Simulation summary

BaMgIn2 intermetallic in Fm-3m, cubic was studied in vdW-DF-cx, where its volume of the conventional unit cell equals 477.1 Å³ and its number of formula units Z equals 4.
Within r²SCAN, LuNiSn4 intermetallic in Cmmm, orthorhombic is found to have a volume of the conventional unit cell (24 atoms) of 542.6 Å³.
ordered Na0.75Li0.25H in Pm-3m, cubic was studied in PBE, where its volume of the conventional unit cell equals 102.9 Å³, its number of atoms in the cell equals 8 and its volume per atom equals 12.87 Å³.
CsOH in Cmc21, orthorhombic was studied in LAK, where its volume of the conventional unit cell (Z = 4) equals 227.2 Å³ and its volume per atom equals 18.93 Å³.